First-principles data

## Ge₂NiZr₂ (space group C2/m)
r²SCAN results
per-atom electron population of the occupied Zr(4d) states: 3.1
occupied Zr 4d band centre relative to E_F: -2.29 eV
per-atom electron population of the occupied Ni(3d) states: 8.9
occupied Ni 3d band centre relative to E_F: -2.38 eV
per-atom electron population of the occupied Ge(4s) states: 1.3
occupied Ge 4s band centre relative to E_F: -9.46 eV

## amorphous Zr0.6Ti0.4O2 on GaN
dielectric-dependent PBE0 results
remark: a learned potential made the glass
calculated dielectric film band gap (E_g): 4.989 eV